First-principles data

Calculations on Cu2HgGeS3Se (space group Cm) with r2SCAN meta-GGA yield a unit-cell volume of 331.2 Å³ and a number of atoms in the cell of 16. Calculations on SrCaMg3Ga (space group R3m) with rMS-RPBEl yield a cell volume V (hexagonal axes, Z = 3) of 513.4 Å³ and a volume per atom of 28.52 Å³.